Formula	Symmetry	Theory	Result
Pd3Pt2Zn3	Immm	r2SCAN	Pd 4d partial density of states at the Fermi level per eV per Pd atom 0.25; Pt 5d partial density of states at the Fermi level per eV per Pt atom 0.38; Zn 3d partial density of states at the Fermi level per eV per Zn atom 0.009
Ca5As2	P-1	r2SCAN+rVV10	Ca 3d partial density of states at the Fermi level per eV per Ca atom 0.10; As 4s partial density of states at the Fermi level per eV per As atom 0.002; As 4p partial density of states at the Fermi level per eV per As atom 0.030
Mo2Fe3B2	Cmmm	r2SCAN	Mo 4d partial density of states at the Fermi level per eV per Mo atom 0.64; Fe 3d partial density of states at the Fermi level per eV per Fe atom 0.46; B 2p partial density of states at the Fermi level per eV per B atom 0.065
MnAgZn2	P4/mmm	r2SCAN	Mn 3d partial density of states at the Fermi level per eV per Mn atom 0.51; Ag 4d partial density of states at the Fermi level per eV per Ag atom 0.036; Zn 3d partial density of states at the Fermi level per eV per Zn atom 0.008
La2NiAg2	C2/m	r2SCAN	La 5d partial density of states at the Fermi level per eV per La atom 0.85; La 4f partial density of states at the Fermi level per eV per La atom 0.076; Ni 3d partial density of states at the Fermi level per eV per Ni atom 0.26; Ag 4d partial density of states at the Fermi level per eV per Ag atom 0.038
Ba3As	R-3m	r2SCAN+rVV10	Ba 5d partial density of states at the Fermi level per eV per Ba atom 0.18; As 4s partial density of states at the Fermi level per eV per As atom 0.012; As 4p partial density of states at the Fermi level per eV per As atom 0.015
HfNbRu2	Fm-3m	r2SCAN	Hf 5d partial density of states at the Fermi level per eV per Hf atom 0.35; Nb 4d partial density of states at the Fermi level per eV per Nb atom 0.97; Ru 4d partial density of states at the Fermi level per eV per Ru atom 0.82
MoO2Te	P-1	r2SCAN+U	Mo 4d partial density of states at the Fermi level per eV per Mo atom 0.040; O 2p partial density of states at the Fermi level per eV per O atom 0.037; Te 5s partial density of states at the Fermi level per eV per Te atom 0.010; Te 5p partial density of states at the Fermi level per eV per Te atom 0.62
FeI2F2	Cmmm	r2SCAN+U+rVV10	Fe 3d partial density of states at the Fermi level per eV per Fe atom 0.019; I 5p partial density of states at the Fermi level per eV per I atom 0.25; F 2p partial density of states at the Fermi level per eV per F atom 0.006
Co(O2)F4	P-1	r2SCAN+U+rVV10	Co 3d partial density of states at the Fermi level per eV per Co atom 0.21; O 2p partial density of states at the Fermi level per eV per O atom 0.31; F 2p partial density of states at the Fermi level per eV per F atom 0.13
YSc2AuC	P4/mmm	r2SCAN	Y 4d partial density of states at the Fermi level per eV per Y atom 0.87; Sc 3d partial density of states at the Fermi level per eV per Sc atom 0.54; Au 5d partial density of states at the Fermi level per eV per Au atom 0.075; C 2p partial density of states at the Fermi level per eV per C atom 0.048
PuAlB4	Pbam	r2SCAN	Pu 6d partial density of states at the Fermi level per eV per Pu atom 0.030; Pu 5f partial density of states at the Fermi level per eV per Pu atom 0.57; Al 3p partial density of states at the Fermi level per eV per Al atom 0.004; B 2p partial density of states at the Fermi level per eV per B atom 0.010
HfTa2Mo3	P4/mmm	r2SCAN	Hf 5d partial density of states at the Fermi level per eV per Hf atom 0.81; Ta 5d partial density of states at the Fermi level per eV per Ta atom 0.57; Mo 4d partial density of states at the Fermi level per eV per Mo atom 1.16
Sc3Mg2Cu3	Immm	r2SCAN	Sc 3d partial density of states at the Fermi level per eV per Sc atom 0.99; Cu 3d partial density of states at the Fermi level per eV per Cu atom 0.11
CaNi4Al8	I4/mmm	r2SCAN	Ca 3d partial density of states at the Fermi level per eV per Ca atom 0.28; Ni 3d partial density of states at the Fermi level per eV per Ni atom 0.38; Al 3p partial density of states at the Fermi level per eV per Al atom 0.19
Y6Mg2C	C2/m	r2SCAN	Y 4d partial density of states at the Fermi level per eV per Y atom 0.53; C 2p partial density of states at the Fermi level per eV per C atom 0.047
Y3Au4Sn4	Immm	r2SCAN	Y 4d partial density of states at the Fermi level per eV per Y atom 0.35; Au 5d partial density of states at the Fermi level per eV per Au atom 0.054; Sn 5s partial density of states at the Fermi level per eV per Sn atom 0.019; Sn 5p partial density of states at the Fermi level per eV per Sn atom 0.14
NbNi2TeSe2	P21/m	r2SCAN+rVV10	Ni 3d partial density of states at the Fermi level per eV per Ni atom 0.72; Nb 4d partial density of states at the Fermi level per eV per Nb atom 0.42; Te 5s partial density of states at the Fermi level per eV per Te atom 0.008; Te 5p partial density of states at the Fermi level per eV per Te atom 0.36; Se 4p partial density of states at the Fermi level per eV per Se atom 0.30
Li3CeU2S6	C2/m	r2SCAN	Ce 5d partial density of states at the Fermi level per eV per Ce atom 0.096; Ce 4f partial density of states at the Fermi level per eV per Ce atom 0.31; U 6d partial density of states at the Fermi level per eV per U atom 0.10; U 5f partial density of states at the Fermi level per eV per U atom 0.35; S 3p partial density of states at the Fermi level per eV per S atom 0.024
Ti4Mo2C3P3	C2/c	r2SCAN	Ti 3d partial density of states at the Fermi level per eV per Ti atom 0.54; Mo 4d partial density of states at the Fermi level per eV per Mo atom 0.62; C 2p partial density of states at the Fermi level per eV per C atom 0.066; P 3p partial density of states at the Fermi level per eV per P atom 0.085
Mg5In4Ga2	Pbam	r2SCAN	In 5s partial density of states at the Fermi level per eV per In atom 0.094; In 5p partial density of states at the Fermi level per eV per In atom 0.37; Ga 4s partial density of states at the Fermi level per eV per Ga atom 0.060; Ga 4p partial density of states at the Fermi level per eV per Ga atom 0.41
Y2PdGe3	P6/mmm	r2SCAN	Y 4d partial density of states at the Fermi level per eV per Y atom 0.59; Pd 4d partial density of states at the Fermi level per eV per Pd atom 0.16; Ge 4s partial density of states at the Fermi level per eV per Ge atom 0.015; Ge 4p partial density of states at the Fermi level per eV per Ge atom 0.13
Hf2ZrNbO	P4/mmm	r2SCAN	Hf 5d partial density of states at the Fermi level per eV per Hf atom 0.43; Zr 4d partial density of states at the Fermi level per eV per Zr atom 0.46; Nb 4d partial density of states at the Fermi level per eV per Nb atom 0.82; O 2p partial density of states at the Fermi level per eV per O atom 0.025
Hf2TiIr2In3	Amm2	r2SCAN	Hf 5d partial density of states at the Fermi level per eV per Hf atom 0.28; Ti 3d partial density of states at the Fermi level per eV per Ti atom 0.52; Ir 5d partial density of states at the Fermi level per eV per Ir atom 0.27; In 5s partial density of states at the Fermi level per eV per In atom 0.026; In 5p partial density of states at the Fermi level per eV per In atom 0.12